DFT results

Within PBEsol, ordered AgZnInSe1.5S1.5 [P1, No. 1] (remark: doubtful: the gap is so narrow that the bands may be inverted) is found to have a hole mass (harmonic mean over directions) of 0.949 m_e.